[r2SCAN+rVV10] CsTl2HgBr6 (space group Cm): energy above the hull (EAH) = 100 meV per atom, cohesive energy per atom = 2.43 eV/atom, N(EF) = 0.17 per eV per atom, bare Sommerfeld coefficient = 4.1 mJ/(mol K²), mass density = 5.64 g/cm3, formation energy per atom including spin-orbit coupling = -0.890 eV/atom
[r2SCAN] La7Ru2Sn2 (space group Imm2): energy above the hull (EAH) = 105 meV per atom, cohesive energy per atom = 4.74 eV/atom, N(EF) = 0.91 per eV per atom, bare Sommerfeld coefficient = 23.5 mJ/(mol K²), mass density = 6.91 g/cm3, formation energy per atom including spin-orbit coupling = -0.501 eV/atom
[r2SCAN] NbV2B (space group Cmcm): energy above the hull (EAH) = 63 meV per atom, cohesive energy per atom = 5.94 eV/atom, N(EF) = 0.68 per eV per atom, bare Sommerfeld coefficient = 6.36 mJ/(mol K²), mass density = 6.82 g/cm3
[r2SCAN] La2PtZn3 (space group Pmm2): energy above the hull (EAH) = 17 meV per atom, cohesive energy per atom = 3.66 eV/atom, N(EF) = 0.65 per eV per atom, bare Sommerfeld coefficient = 9.18 mJ/(mol K²), mass density = 8.16 g/cm3, formation energy per atom including spin-orbit coupling = -0.662 eV/atom
[r2SCAN] Mg2NiRh (space group P4/mmm): energy above the hull (EAH) = 25 meV per atom, cohesive energy per atom = 3.70 eV/atom, N(EF) = 0.39 per eV per atom, bare Sommerfeld coefficient = 3.64 mJ/(mol K²), mass density = 6.14 g/cm3
[r2SCAN] Hf3Mo2Ag (space group P4/mmm): energy above the hull (EAH) = 87 meV per atom, cohesive energy per atom = 5.58 eV/atom, N(EF) = 0.82 per eV per atom, bare Sommerfeld coefficient = 11.58 mJ/(mol K²), mass density = 12.35 g/cm3, formation energy per atom including spin-orbit coupling = -0.050 eV/atom
[r2SCAN] SrNiIn (space group C2/m): energy above the hull (EAH) = 44 meV per atom, cohesive energy per atom = 3.28 eV/atom, N(EF) = 0.53 per eV per atom, bare Sommerfeld coefficient = 3.72 mJ/(mol K²), mass density = 5.80 g/cm3
[r2SCAN] Ba7Al13 (space group P-3m1): energy above the hull (EAH) = 30 meV per atom, cohesive energy per atom = 3.32 eV/atom, N(EF) = 0.37 per eV per atom, bare Sommerfeld coefficient = 17.4 mJ/(mol K²), mass density = 3.99 g/cm3; vs expt.: density = 3.87 g/cm³ (single crystal, measured density)
[r2SCAN] BaLa2ScO5 (space group Immm): energy above the hull (EAH) = 58 meV per atom, cohesive energy per atom = 6.55 eV/atom, N(EF) = 0.16 per eV per atom, bare Sommerfeld coefficient = 3.33 mJ/(mol K²), mass density = 6.16 g/cm3
[r2SCAN] La6RuRhIn2 (space group R-3): energy above the hull (EAH) = 58 meV per atom, cohesive energy per atom = 4.53 eV/atom, N(EF) = 0.53 per eV per atom, bare Sommerfeld coefficient = 12.5 mJ/(mol K²), mass density = 6.45 g/cm3
[r2SCAN] Rh6IrPt (space group P4/mmm): energy above the hull (EAH) = 0.0 meV per atom, cohesive energy per atom = 5.71 eV/atom, N(EF) = 1.16 per eV per atom, bare Sommerfeld coefficient = 21.92 mJ/(mol K²), mass density = 14.94 g/cm3, formation energy per atom including spin-orbit coupling = -0.036 eV/atom
[r2SCAN] Hf3Pd2Pt (space group P21/m): energy above the hull (EAH) = 5 meV per atom, cohesive energy per atom = 6.36 eV/atom, N(EF) = 0.62 per eV per atom, bare Sommerfeld coefficient = 8.76 mJ/(mol K²), mass density = 14.08 g/cm3, formation energy per atom including spin-orbit coupling = -0.865 eV/atom
[r2SCAN] Mg2AgN (space group Cmcm): energy above the hull (EAH) = 152 meV per atom, cohesive energy per atom = 3.25 eV/atom, N(EF) = 0.20 per eV per atom, bare Sommerfeld coefficient = 1.84 mJ/(mol K²), mass density = 4.76 g/cm3
[r2SCAN] YNiSi3 (space group Cmmm): energy above the hull (EAH) = 0.0 meV per atom, cohesive energy per atom = 5.26 eV/atom, N(EF) = 0.24 per eV per atom, bare Sommerfeld coefficient = 2.90 mJ/(mol K²), mass density = 4.74 g/cm3
[r2SCAN] Sc3Ga3Al2 (space group Cmcm): energy above the hull (EAH) = 46 meV per atom, cohesive energy per atom = 4.06 eV/atom, N(EF) = 0.62 per eV per atom, bare Sommerfeld coefficient = 11.76 mJ/(mol K²), mass density = 4.46 g/cm3
[r2SCAN+U] W3O8 (space group Cmmm): energy above the hull (EAH) = 14 meV per atom, N(EF) = 0.07 per eV per atom, bare Sommerfeld coefficient = 1.9 mJ/(mol K²), mass density = 8.92 g/cm3, Fermi-level DOS including spin-orbit effects = 0.07 per eV per atom
[r2SCAN] TiRh2Al8 (space group Immm): energy above the hull (EAH) = 36 meV per atom, cohesive energy per atom = 4.66 eV/atom, N(EF) = 0.28 per eV per atom, bare Sommerfeld coefficient = 7.4 mJ/(mol K²), mass density = 4.63 g/cm3
[r2SCAN] Y2Pd3Zn (space group P63/mmc): energy above the hull (EAH) = 54 meV per atom, cohesive energy per atom = 4.47 eV/atom, N(EF) = 0.55 per eV per atom, bare Sommerfeld coefficient = 7.74 mJ/(mol K²), mass density = 8.39 g/cm3
[r2SCAN] MoPdPt14 (space group P4/mmm): energy above the hull (EAH) = 21 meV per atom, cohesive energy per atom = 5.68 eV/atom, N(EF) = 1.34 per eV per atom, bare Sommerfeld coefficient = 50.4 mJ/(mol K²), mass density = 19.98 g/cm3, formation energy per atom including spin-orbit coupling = -0.095 eV/atom
[r2SCAN] Ba2MgAg (space group Amm2): energy above the hull (EAH) = 47 meV per atom, cohesive energy per atom = 2.29 eV/atom, N(EF) = 0.77 per eV per atom, bare Sommerfeld coefficient = 7.20 mJ/(mol K²), mass density = 4.14 g/cm3
[r2SCAN] Zr3Ti3GaSb2 (space group P-62m): energy above the hull (EAH) = 0.0 meV per atom, cohesive energy per atom = 5.06 eV/atom, N(EF) = 0.27 per eV per atom, bare Sommerfeld coefficient = 5.67 mJ/(mol K²), mass density = 6.77 g/cm3, formation energy per atom including spin-orbit coupling = -0.723 eV/atom
[r2SCAN] Mg2Pd5ZnSi2 (space group P4/mbm): energy above the hull (EAH) = 70 meV per atom, cohesive energy per atom = 4.07 eV/atom, N(EF) = 0.40 per eV per atom, bare Sommerfeld coefficient = 9.5 mJ/(mol K²), mass density = 7.55 g/cm3
[r2SCAN] CaSc2 (space group P4/nmm): energy above the hull (EAH) = 111 meV per atom, cohesive energy per atom = 3.27 eV/atom, N(EF) = 0.97 per eV per atom, bare Sommerfeld coefficient = 6.84 mJ/(mol K²), mass density = 2.36 g/cm3
[r2SCAN] Y2Ni4GaSn3 (space group P-4m2): energy above the hull (EAH) = 24 meV per atom, cohesive energy per atom = 4.48 eV/atom, N(EF) = 0.59 per eV per atom, bare Sommerfeld coefficient = 13.9 mJ/(mol K²), mass density = 7.61 g/cm3, formation energy per atom including spin-orbit coupling = -0.530 eV/atom
[r2SCAN] Pd6Sb2P (space group P-62m): energy above the hull (EAH) = 56 meV per atom, cohesive energy per atom = 4.09 eV/atom, N(EF) = 0.55 per eV per atom, bare Sommerfeld coefficient = 11.52 mJ/(mol K²), mass density = 10.15 g/cm3, formation energy per atom including spin-orbit coupling = -0.408 eV/atom
[r2SCAN] ZnGa (space group C2/m): energy above the hull (EAH) = 67 meV per atom, cohesive energy per atom = 2.09 eV/atom, N(EF) = 0.27 per eV per atom, bare Sommerfeld coefficient = 1.26 mJ/(mol K²), mass density = 6.87 g/cm3
[r2SCAN] BaZn11 (space group I41/amd): energy above the hull (EAH) = 29 meV per atom, cohesive energy per atom = 1.71 eV/atom, N(EF) = 0.18 per eV per atom, bare Sommerfeld coefficient = 5.0 mJ/(mol K²), mass density = 7.19 g/cm3
[r2SCAN] CaZn5Ga7 (space group Imm2): energy above the hull (EAH) = 110 meV per atom, cohesive energy per atom = 2.33 eV/atom, N(EF) = 0.30 per eV per atom, bare Sommerfeld coefficient = 9.2 mJ/(mol K²), mass density = 6.39 g/cm3
[r2SCAN] CuAu4Sn (space group Pmmm): energy above the hull (EAH) = 89 meV per atom, cohesive energy per atom = 3.45 eV/atom, N(EF) = 0.28 per eV per atom, bare Sommerfeld coefficient = 3.90 mJ/(mol K²), mass density = 15.01 g/cm3, formation energy per atom including spin-orbit coupling = 0.029 eV/atom
[r2SCAN] Ba3Au4Zn2 (space group C2/m): energy above the hull (EAH) = 0.0 meV per atom, cohesive energy per atom = 3.20 eV/atom, N(EF) = 0.68 per eV per atom, bare Sommerfeld coefficient = 14.49 mJ/(mol K²), mass density = 8.75 g/cm3, formation energy per atom including spin-orbit coupling = -0.674 eV/atom
[r2SCAN] YZr3N4 (space group Cmmm): energy above the hull (EAH) = 22 meV per atom, cohesive energy per atom = 6.98 eV/atom, N(EF) = 0.29 per eV per atom, bare Sommerfeld coefficient = 5.36 mJ/(mol K²), mass density = 6.91 g/cm3
[r2SCAN] SrCuAs2 (space group Cmcm): energy above the hull (EAH) = 26 meV per atom, cohesive energy per atom = 3.56 eV/atom, N(EF) = 0.28 per eV per atom, bare Sommerfeld coefficient = 2.60 mJ/(mol K²), mass density = 5.90 g/cm3